First-principles data

We ran HSE06 on C<sub>4</sub>H<sub>10</sub>ClNO [P-1] and found that its theoretical band gap is 6.90 eV.